r²SCAN gives AgAuF6 (R-3) an electron effective mass m* of 1.30 mₑ.

r2SCAN+rVV10 gives Rb3Tl2Br5 (C2/m) an electron effective mass m* of 0.94 mₑ.

r2SCAN+rVV10 gives Ge4TeSe3 (Pmn2_1) an electron effective mass m* of 0.41 mₑ.

r2SCAN+rVV10 gives RbAgScCl5 (C2/c) an electron effective mass m* of 1.70 mₑ.

PBEsol predicts that gallium tantalate (GaTaO4) (I4_1md) has an electron effective mass m* of 0.83 mₑ.

r2SCAN+U gives Li6Cr2O7 (P-1) an electron effective mass m* of 12.00 mₑ.

r2SCAN+U gives titanium(III) metaphosphate (TiP3O9) (Cc) an electron effective mass m* of 14.00 mₑ.

r²SCAN predicts that Nd2ONBr (P3m1) has an electron effective mass m* of 0.48 mₑ.

r²SCAN gives PdSi64 (R-3m) an electron effective mass m* of 0.33 mₑ.

HSE06 predicts that Ag3InP2O8 (C2/m) (ε_biax = -1.5% in the (001) plane) has an electron effective mass m* of 0.45 mₑ.

r²SCAN gives TlHg2PdF8 (P-1) an electron effective mass m* of 10.00 mₑ.

r²SCAN predicts that Ca4(CN2)N2 (Pnma) has an electron effective mass m* of 0.60 mₑ.

r2SCAN+rVV10 gives C4H5ON2I (P-1) an electron effective mass m* of 1.70 mₑ.

r²SCAN predicts that Ba2IrNbO6 (Fm-3m) has an electron effective mass m* of 0.42 mₑ.

PBEsol predicts that CaLaCuSSe2 (Cmcm) has an electron effective mass m* of 1.02 mₑ.

r2SCAN+D3(BJ) predicts that Ga6AlInAs6Sb2 (Pm) (remark: doubtful: the gap is so narrow that the bands may be inverted) has an electron effective mass m* of 0.04 mₑ.